We ran r2SCAN+rVV10 on Bi2 Cl7 K1 in P-1, #2 and found that its band centre from the valence band top (filled shells, Cl 3p) is -1.42 eV.
When KAuThSe3 in Cmcm is calculated with r2SCAN+rVV10, the band centre from the valence band top (filled shells, Th 5f) is -1.28 eV, the electrons per atom (filled shells, Se 4p) is 4.6 and the band centre from the valence band top (filled shells, Se 4p) is -2.28 eV.
When Lu2Te3 in Fddd is calculated with r2SCAN+rVV10, the band centre from the valence band top (filled shells, Te 5p) is -2.32 eV.
We ran r2SCAN+rVV10 on Cs2AgCmI6 in Fm-3m and found that its band centre from the valence band top (filled shells, Cm 5f) is -2.82 eV, its electrons per atom (filled shells, I 5p) is 5.4 and its band centre from the valence band top (filled shells, I 5p) is -1.65 eV.
When Bi1 In1 S4 Zn1 in Imma, #74 is calculated with DFT-r2SCAN, the band centre from the valence band top (filled shells, In 5s) is -6.43 eV, the electrons per atom (filled shells, In 5p) is 1.5, the electrons per atom (filled shells, S 3p) is 4.8 and the band centre from the valence band top (filled shells, S 3p) is -2.60 eV.
We ran r2SCAN+rVV10 on Se3 Sn1 Ti1 in Pnma, #62 and found that its band centre from the valence band top (filled shells, Se 4p) is -2.96 eV.
When Br6 Hg1 Rb1 Y1 in P-31c, #163 is calculated with r2SCAN+rVV10, the band centre from the valence band top (filled shells, Br 4p) is -1.29 eV.
When Ag3 Cl1 Se3 Te1 in R3m, #160 is calculated with r2SCAN+rVV10, the band centre from the valence band top (filled shells, Se 4p) is -3.12 eV, the electrons per atom (filled shells, Cl 3p) is 5.7 and the band centre from the valence band top (filled shells, Cl 3p) is -2.91 eV.
When BaPbIn2I6 in R3 is calculated with r2SCAN+rVV10, the band centre from the valence band top (filled shells, In 5s) is -2.82 eV, the electrons per atom (filled shells, In 5p) is 1.0, the electrons per atom (filled shells, I 5p) is 5.4 and the band centre from the valence band top (filled shells, I 5p) is -2.17 eV.
We ran r2SCAN+rVV10 on Br5 Ga1 Rb4 in I4, #79 and found that its band centre from the valence band top (filled shells, Br 4p) is -1.63 eV.
We ran r2SCAN+U+rVV10 on Cl6 Cu2 Li1 Pb1 in C2, #5 and found that its band centre from the valence band top (filled shells, Cl 3p) is -2.80 eV.
We ran r2SCAN+rVV10 on Ba3In2Te6 in C2/c and found that its band centre from the valence band top (filled shells, Te 5s) is -10.12 eV, its electrons per atom (filled shells, Te 5p) is 4.9 and its band centre from the valence band top (filled shells, Te 5p) is -1.53 eV.